First-principles data

## IBr (iodine monobromide) (space group P2<sub>1</sub>/c)
rVV10 results
cell volume V: 584.5 Å³
number of atoms in the cell: 16
volume per atom: 36.53 Å³

## Au<sub>2</sub>InGaSe<sub>4</sub> (space group I-4)
PBEsol+U results
unit-cell volume: 409.7 Å³
number of atoms in the cell: 16
volume per atom: 25.61 Å³

## La3Y3FeSb2 (space group P-62m)
r2SCAN results
unit cell volume (Z = 1): 273.6 Å³

## Ti<sub>2</sub>ZnSn (space group C2/m)
HSE06 results
unit-cell volume (8 atoms): 136.7 Å³

## Ti2MoNi (space group P4/mmm)
LDA results
cell volume (4 atoms): 55.25 Å³

## Rh<sub>3</sub>CuZn<sub>2</sub> (space group Cmmm)
r2SCAN results
unit-cell volume: 314.9 Å³
number of atoms in the cell: 24

## dwornikite (NiSO<sub>4</sub>·H<sub>2</sub>O)
r2SCANh results
unit-cell volume: 340.9 Å³
number of formula units Z: 4

## Mg2Ti2C (space group P-3m1)
r2SCAN results
unit cell volume (Z = 1): 83.55 Å³
volume per atom: 16.71 Å³